Simulation summary

| compound | symmetry | system | functional | remark | result | observed |
|---|---|---|---|---|---|---|
| (100) tetragonal TaW surface | #129 | a half-occupied layer of TaW termination above TaW | r2SCAN meta-GGA | - | outer atoms move out from slab middle (Ta) -0.06 Å; outer atoms move out from slab middle (W) -0.16 Å | - |
| a-Si0.62Ca0.38O1.219N0.268 | - | - | r2SCAN+rVV10 | a learned potential made the glass | electronic dielectric constant 2.85; static dielectric constant 9.33 | - |
| tetragonal SrBi2Cu2O4Te2 | #139 | - | r2SCAN+rVV10 | - | unscreened plasma energy of free electrons 2.74 eV; least unscreened plasma energy over polarisations 0.84 eV; lowest plasmon 1.74 eV; width of clear window above plasmon 0.00 eV; sunlight absorbed by an opaque piece 67 %; daylight through a 10 nm film 89 % | - |
| cubic SrAg3Ti4O12 | #204 | - | r2SCAN meta-GGA | - | highest NQR line (Ti) 1.35 MHz; field gradient Vzz (O) 4.48 ×10²¹ V/m²; field gradient's asymmetry (O) 0.89; quadrupole coupling size (O) 2.77 MHz; highest NQR line (O) 0.746 MHz | - |
| MoP3O9 | Cc | - | r2SCAN+U | - | elastic constant (C46) 10.4 GPa | - |
| tetragonal CrRhGeO6 | #102 | - | HSE06 hybrid DFT | - | sizes of the largest moments within atomic spheres (Cr) 1.81 μB; sizes of the largest moments within atomic spheres (Rh) 0.53 μB; sizes of the largest moments within atomic spheres (O) 0.11 μB | - |
| monoclinic Yb5Re2O12 | #12 | - | r2SCAN meta-GGA | - | net magnetic moment 0.21 μB/atom | - |
| SbSeI | Pnma | - | rev-vdW-DF2 | - | formation energy -0.32 eV/atom | formation enthalpy -22.3 kcal/mol (vapour pressure measurement) |